Simulation summary

Compound & Space group & Case & Functional & Ir IS vs. Ir metal [mm/s] \\
\hline
monoclinic RhIrTe$_{4}$ & P2/m, No. 10 & iridium-193 Mössbauer spectra & r²SCAN+rVV10 & -0.33 \\
trigonal CdIrAsO$_{6}$ & P$\bar{3}$1c, No. 163 & iridium-193 Mössbauer spectra & r²SCAN & -0.08 \\
tetragonal TaVRhIr & I$\bar{4}$m2, No. 119 & iridium-193 Mössbauer spectra & r²SCAN & 1.35 \\
monoclinic SrCa$_{6}$Ir & C2/c, No. 15 & iridium-193 Mössbauer spectra & r²SCAN & 3.03 \\
IrPd2Zn8 & Immm & 193Ir Mössbauer spectrum & r²SCAN & -0.57 \\
tetragonal CaIr$_{2}$GeSi & I4mm, No. 107 & iridium-193 Mössbauer spectra & r²SCAN & -0.39 \\
orthorhombic Ru$_{3}$Ir & Pmm2, No. 25 & iridium-193 Mössbauer spectra & r²SCAN & 0.95 \\
hexagonal Ba$_{3}$YbRuIrO$_{9}$ & P6$_{3}$mc, No. 186 & iridium-193 Mössbauer spectra & r²SCAN & -0.57 \\
orthorhombic Ir$_{2}$CoSi & Cmcm, No. 63 & iridium-193 Mössbauer spectra & r²SCAN & -0.42 \\
Y6Ir2Te3Se & C2/m & 193Ir Mössbauer spectrum & r²SCAN+rVV10 & 3.29 \\
tetragonal CaIrAl$_{5}$ & P4/mmm, No. 123 & iridium-193 Mössbauer spectra & r²SCAN & 0.81 \\
tetragonal LaTaIr$_{2}$Al & I$\bar{4}$m2, No. 119 & iridium-193 Mössbauer spectra & r²SCAN & 2.15 \\
Sc6Ir2O & P21/c & 193Ir Mössbauer spectrum & r²SCAN & 2.58 \\
orthorhombic Lu$_{3}$Ir & Pnma, No. 62 & iridium-193 Mössbauer spectra & r²SCAN & 2.68 \\
SrIrCl6 & C2/c & 193Ir Mössbauer spectrum & r²SCAN+rVV10 & -1.11 \\
orthorhombic MoRuRhIr & Pmmm, No. 47 & iridium-193 Mössbauer spectra & r²SCAN & 1.10 \\
Ti3Nb3Ir2 & R32 & 193Ir Mössbauer spectrum & r²SCAN & 1.90 \\
tetragonal Sr$_{2}$Ni$_{3}$IrAs$_{4}$ & P$\bar{4}$m2, No. 115 & iridium-193 Mössbauer spectra & r²SCAN & -0.73 \\